Calculated properties

We ran DFT (r2SCAN) on Mo₇Si (space group Pm-3) and found that its line resistivity at 8 nm linewidth and 300 K (square cross-section, r2SCAN) is 56.3 μΩ·cm.